First-principles data

monoclinic Pb6S5 (space group C2/m), (001) in-plane biaxial strain of +2% | HSE06 | mean atomic volume 28.2 A^3/atom
orthorhombic NbLu3O7 (space group Cmcm) | HSE06 | shear sound speed (polycrystalline) 2.961 km/s | Debye temperature Θ_D from the average sound velocity 423.0 K
orthorhombic AuPtLa2 (space group Pmc2_1) | r2SCAN | product of resistivity and electron mean free path along the least favourable axis 23.8 ×10⁻¹⁶ Ω m²
hexagonal Bi5Ti3Ra (space group P6/mmm) | r2SCAN+rVV10 | shear modulus 14.3 GPa | Young's modulus 39 GPa
cubic Al3GaSb4 (space group P-43m), hydrogen interstitial defect | r2SCAN+rVV10 with HSE06 band edges | zero-phonon line for hole capture in charge state 0 0.87 eV | Franck–Condon shift for hole capture at charge 0 0.23 eV | mean phonon energy E_ph for capture of a hole by the 0 charge state 161 meV | classical energy barrier for hole capture by multiphonon emission at charge 0 0.44 eV | luminescence peak if a centre of charge 0 captures a hole radiatively 0.64 eV | photoluminescence linewidth at 300 K for recombination of a valence-band hole with the defect in charge state 0 0.46 eV
hexagonal chromium diselenide (space group P6_3/mmc) | r2SCAN+rVV10 | electron affinity of an isolated layer 5.43 eV | layer thickness z_max − z_min from atomic coordinates 3.15 Å | center-to-center distance between adjacent layers in the bulk 6.45 Å | shortest distance between atoms in adjacent layers 3.81 Å
Si(100) with a Zr3Si2 overlayer | r2SCAN with HSE06 band edges | n-SBH 0.184 eV | p-SBH 0.935 eV
β-ytterbium borate | r2SCAN and HSE06 | static ε_r 11.3
amorphous Pb38Nb32Bi30 oxide | r2SCAN+rVV10 (remark: a learned potential made the glass) | amorphous limit of thermal conductivity (Cahill–Pohl) at 300 K 0.44 W/mK | high-temperature amorphous limit of thermal conductivity (Cahill–Pohl) 0.45 W/mK | compressional wave velocity 2.66 km/s | transverse sound velocity v_t 1.44 km/s
orthorhombic CuGeAsSe (space group Pca2_1) | r2SCAN+rVV10 | crystallographic density D_x 5.61 g cm⁻³ | energy above the convex hull of competing phases 7 meV per atom | cohesive energy 3.66 eV per atom
C49-TiSi2(021)/Si(110) interface | HSE06 (remark: an idealized interface; the same calculation in r2SCAN failed its lab check) | electron SBH 0.56 eV | p-type Schottky barrier height 0.59 eV
Pt7Ga3 (space group C2/m) | r2SCAN | mean atomic volume 15.0 A^3/atom
triclinic SnZnCu2Se3S (space group P1) | r2SCAN shifted to the HSE06 gap | refractive index at 589 nm for light polarized nearly perpendicular to the ab plane 3.52 | refractive index for 589 nm light polarised at an angle of 38° to the a-axis 3.89 | real part of the refractive index at 589 nm with the electric field 38° off the b axis 3.91
Ac2ZnRhO6 (space group P21/c) | r2SCAN | ΔE_hull 0.0 meV per atom | cohesive energy 5.60 eV per atom | crystallographic density D_x 9.20 g cm⁻³ | SOC-corrected formation energy -2.495 eV per atom
trigonal Cu2K3Cl9 (space group P-3m1) | r2SCAN | average QTAIM atomic volume of K 21.0 Å^3 | average QTAIM atomic volume of Cu 9.5 Å^3 | average QTAIM atomic volume of Cl 28.2 Å^3
rhombohedral TcSr3N3 (space group R-3) | r2SCAN | average QTAIM atomic volume of Sr 19.6 Å^3 | average QTAIM atomic volume of Tc 15.4 Å^3 | average QTAIM atomic volume of N 17.7 Å^3